formula & symmetry & functional & unit cell volume [Å³] & number of formula units Z \\
\hline
EuNi4Sb2 & I4/mcm, #140 & MACE-MPA-0 (machine-learned potential) & 478.9 & 4 \\